At the DFT (PBE) level, tetragonal Sn5Ni6Nb4 (space group I-4) shows a unit cell volume (30 atoms) of 544.8 Å³. According to r2SCAN meta-GGA, monoclinic InAgTe2O8 (space group C2/m) has a cell volume of 383.9 Å³ and a number of atoms in the cell of 24.